Calculated properties

1. FeBr3 (space group R-3), at 600 K: r2SCAN+U+rVV10 median speed of the phonons responsible for heat conduction along the hardest heat-flow direction 1.3 km s⁻¹, median lifetime of phonons carrying heat along the worst-conducting direction 8.5 ps
2. ZnInGaTeS3 (space group #1), p-type conduction: HSE06 with spin–orbit coupling Seebeck coefficient at 900 K and a carrier concentration of 1e+18 cm⁻³ 737 μV K⁻¹, Seebeck coefficient at 900 K and a carrier concentration of 1e+19 cm⁻³ 539 μV K⁻¹, Seebeck coefficient at 900 K and a carrier concentration of 1e+20 cm⁻³ 342 μV K⁻¹, Seebeck coefficient at 900 K and a carrier concentration of 1e+21 cm⁻³ 156 μV K⁻¹
3. NbCo2Pd (space group #123): r²SCAN unscreened plasma frequency 3.51 eV, square root of the mean-square Fermi velocity 4.55 ×10⁵ m/s, product of resistivity and mean free path 20.3 ×10⁻¹⁶ Ω m², minimum plasma energy ħω_p 3.33 eV, largest principal value of ωp 3.60 eV, ρλ product along the best axis 19.8 ×10⁻¹⁶ Ω m²
4. Pb2TbUS6 (space group #146): r2SCAN+rVV10 (remark: 4f levels left out) calculated E_gap 1.4 eV